| crystal | space group | case | method | remark | result |
|---|---|---|---|---|---|
| cadmium selenate | No. 63 | - | HISS | - | calculated lowest direct bandgap 5.593 eV |
| cubic antiperovskite Ca3GeO | No. 221 | holes | r²SCAN + SOC | The undoped crystal's own electrons and holes change the coefficient by 10 μV/K or more up to 10¹⁹ per cm³ at 600 K and up to 10¹⁹ at 900 K, and the second set's often at heavier doping and lower temperature too. Those values hang on the gap, and on giving electrons and holes the same relaxation time. r2SCAN usually makes a gap too narrow. HSE06 gives these bands a gap of 0.44 eV | maximum PF/τ at 300 K with a Seebeck coefficient of at least 100 μV/K in magnitude 3.9 ×10¹⁰ W/(m K² s) |
| CuAuS | No. 63 | - | r2SCAN | - | rms displacement of S along the a axis at 298 K 0.136 angstrom; rms displacement u_rms of S along [010] at T = 298 K 0.178 angstrom; rms thermal displacement of S atoms parallel to c at 298 K 0.165 angstrom |
| Ba2TbSbO6 | Fm-3m | - | r2SCAN | - | ΔHf -2.95 eV per atom |
| NiCuGaAl | No. 216 | - | r2SCAN | - | density of states at the Fermi energy 0.22 per eV per atom |
| Y5MgAu6 | No. 71 | - | r2SCAN | - | 4d-projected electron count per Y site in the occupied bands 2.2; occupied Y 4d band centre relative to EF -2.69 eV; 5d-projected electron count per Au site in the occupied bands 9.6; occupied Au 5d band centre relative to EF -5.02 eV |
| Sr2PdZnN | No. 11 | - | r2SCAN | - | 450 nm reflectance 36 %; 550 nm reflectance 37 %; 633 nm reflectance 34 %; 650 nm reflectance 34 % |
| L12 CoPt3 | - | biaxially strained by +1% in the (110) plane | r2SCAN | doubtful: the cells may be in different spin or electronic states, so their differences needn't come from the stated change | mean in-plane stress (negative in compression) 5.292 GPa |
| Na5Tm4Si4O16F | I-4 | - | r²SCAN shifted to the HSE06 gap | 4f levels left out | absorption threshold for vertical transitions at α = 1 μm⁻¹ 7.10 eV; calculated absorption onset relative to the band gap 0.33 eV; absorption threshold for vertical transitions at α = 10 μm⁻¹ 7.93 eV; linear absorption coefficient (direct transitions, 589 nm) 0.00 per μm; ideal PCE at 0.5 μm absorber thickness (direct transitions only) 0.0 % |
| SrNiSn2Ge | No. 107 | - | PBEsol | - | frequency of the lowest Γ-point optical mode (negative values denote imaginary frequencies) 88.04 1/cm; ρph(300 K) in the ab plane 20.42 μΩ cm; phonon contribution to the c-axis resistivity at 300 K 24.50 μΩ cm; electron-phonon coupling constant λ 0.298; electronic mean free path ℓ at 300 K 10.13 nm |
| CrNi5 | No. 189 | - | PBEsol | - | incompressibility 245 GPa |
| Ni4Mo4O17(O2) | No. 1 | - | r²SCAN+U shifted to the HSE06 gap | - | RI (long-wavelength limit) 1.93; ε∞ 3.74; real part of the complex refractive index at 589 nm 2.02; double refraction at long wavelengths 0.105; birefringence (λ = 589 nm) 0.150; absorption threshold for vertical transitions at α = 1 μm⁻¹ 2.20 eV |
| lithium disilicate | No. 60 | - | r2SCAN | - | total magnetic moment per atom 0.00 μB/atom |
| SrGaAlSe4 | No. 125 | - | r²SCAN+rVV10 | - | incompressibility 36 GPa |
| CsNpBr4 | No. 63 | - | r²SCAN+rVV10 | - | unsigned on-site spin magnetic moment (Np, w/ SOC) 3.56 Bohr magnetons |
| defect chalcopyrite zinc gallium telluride | No. 82 | - | HSE06 + SOC | - | intrinsic σ/τ along the a axis at 900 K 0.00046 ×10¹⁸ per Ω m s; undoped electrical conductivity over relaxation time along the c axis at 900 K 0.00044 ×10¹⁸ per Ω m s |
| boron suboxide | No. 63 | - | r2SCAN | - | ε∞ 5.60; ε0 − ε∞ 0.69; refractive index 2.37; birefringence 0.124; reflectance R (hν < Eg) 0.165; αel 7.39 Å³ per formula unit |
| rutile cobalt fluoride | - | - | r²SCANh | - | calculated band gap Eg 3.72 eV |
| Ag12Ge6OS12 | P1 | (120) surface | r2SCAN | - | surface formation energy 0.41 J m-2 |
| alpha-mercuric iodide(113) | - | terminated by I over Hg, from the bulk band edges | HSE06 | - | VBM depth below vacuum 6.76 eV |
| Na3As-type rubidium antimonide | - | electrons | r²SCAN + SOC | The undoped crystal's own electrons and holes change the coefficient by 10 μV/K or more up to 10¹⁸ per cm³ at 600 K and up to 10¹⁹ at 900 K, and the second set's often at heavier doping and lower temperature too. Those values hang on the gap, and on giving electrons and holes the same relaxation time. r2SCAN usually makes a gap too narrow. HSE06 gives these bands a gap of 0.59 eV | Seebeck coefficient (1e+18 cm⁻³ doping, 600 K) -289 μV K⁻¹; Seebeck coefficient (1e+19 cm⁻³ doping, 600 K) -177 μV K⁻¹; Seebeck coefficient (1e+20 cm⁻³ doping, 600 K) -62 μV K⁻¹ |
| Ag2InTe3 | Cc | - | r²SCAN+rVV10 | - | density of states at the Fermi energy 0.47 per eV per atom |
| Ba8AuBi5 | No. 82 | - | HSE06 | - | calculated lowest direct bandgap 1.17 eV; calculated band-gap energy (incl. SOC) 0.56 eV; calculated lowest direct energy gap with spin–orbit effects 0.66 eV |
| C11H12OS2 | No. 2 | - | r²SCAN+rVV10 | - | n-type DOS effective mass 6.6 mₑ; effective conduction band density of states (300 K) 4.2e+20 per cm³; energy separation between the two lowest conduction bands 0.01 eV; effective mass of holes 8.5 mₑ; DOS effective mass m*_DOS (holes) 6.3 mₑ; NV (300 K) 3.9e+20 per cm³ |